DFT results

According to rev-vdW-DF2, a neutral S vacancy in BaAg2GeS4 (space group I222) (32-atom cell, from the pure elements) (remark: doubtful: it includes the strain energy of another functional's geometry) has a formation enthalpy of 1.73 eV.
In experiments on SiO2 (phase not stated), the surface electron affinity is 0.9 eV. According to r2SCAN, the (10-10) surface plane of quartz (SiO2) (space group P3221) (outermost layer Si, subsurface O, from the bulk band edges) has a CBM depth below vacuum of 3.53 eV.